{"compound": "Mg2InGa", "space_group": "F222", "method": "r2SCAN+D3(BJ)", "remark": "doubtful: it includes the strain energy of another functional's geometry", "formation energy referenced to the I4/mmm phases of In₃Ga and Mg₃Ga [meV atom⁻¹]": -72.21}